formula & symmetry & system & functional & remark & result \\
\hline
tetragonal Be₂LaN₂ & I4/mcm & - & r²SCAN+rVV10 & - & incompressibility 139 GPa \\
monoclinic MnPbAg₂F₈ & P2/m & - & r²SCAN+U & - & E_hull 46 meV/atom; ρ 5.96 g/cc; formation energy per atom including spin-orbit coupling -2.064 eV per atom \\
tetragonal Tl₃AuLi₄ & P4/mmm & - & r2SCAN & - & ωp 7.51 eV; Fermi-surface rms average of vF 11.5 ×10⁵ m/s; resistivity–mean free path product (ρλ) 10.6 ×10⁻¹⁶ Ω m²; smallest principal plasma frequency 7.10 eV; ωp,max 7.71 eV; ρλ product along the best axis 9.97 ×10⁻¹⁶ Ω m² \\
orthorhombic Pt₂Ru₃V₃ & Pmmm & - & r2SCAN & - & mean Bader atomic volume of vanadium 9.5 Å^3; mean Bader atomic volume of ruthenium 15.2 Å^3; mean Bader atomic volume of platinum 18.4 Å^3 \\
rhombohedral RhPb₂NaO₆ & R3 & - & r2SCAN & - & real part of the dielectric function at 633 nm 5.9; ε2 at 633 nm 5.6 \\
monoclinic NpAg₃Br₆Cl₂ & C2/m & - & HSE06 & - & calculated energy gap 0.00 eV \\
cubic BeRh₃Y & Pm3̄m & neutral V_Y & r2SCAN & - & change in total supercell magnetisation on introducing a vacancy 0.00 μ_B \\
orthorhombic Zn₂GeAs₄ & Pnma & - & r2SCAN & - & density of states effective mass for electrons 0.48 m0; Nc at 300 K 8.4e+18 cm⁻³; energy separation to the next conduction band 0.00 eV; hole mass 0.55 m0; valence band DOS mass 0.58 m0; hole effective density of states (Nv) at 300 K 1.1e+19 cm⁻³ \\
rhombohedral PtBa₄O₆ & R3̄c & negative charge carriers (e⁻) & r²SCAN + spin-orbit coupling & - & S at carrier concentration 1e+18 cm⁻³ and T = 300 K -726 uV/K; S at carrier concentration 1e+19 cm⁻³ and T = 300 K -528 uV/K; S at carrier concentration 1e+20 cm⁻³ and T = 300 K -329 uV/K; S at carrier concentration 1e+21 cm⁻³ and T = 300 K -127 uV/K \\
orthorhombic MgSrF₄ & Cmc2₁ & (100) surface plane, outermost layer MgSrF4, subsurface MgSrF4 & r2SCAN & - & E − E_VBM of occupied surface states 0.37 eV; isotropic surface stress f (tensile positive) 0.6 N/m \\
orthorhombic BeHgSe₂ & Pna2₁ & Ni_Hg & r²SCAN with HSE06 band edges & further charges may be stable & ZPL energy for hole capture by the -1 charge state 1.51 eV; dFC (hole capture, initial charge state -1) 0.23 eV; avg. phonon energy (h⁺ capture at q = -1) 32 meV; HR factor S, lower limit (h⁺ capture, charge state -1) 7.3; classical activation barrier to radiationless hole capture at a centre of charge -1 1.74 eV; PL peak position for radiative hole capture by the -1 charge state 1.27 eV \\
Si4GeC3 & P-43m & -1.6% biaxial strain in the (001) plane & HSE06 & - & volume per atom 12.3 Å³/atom \\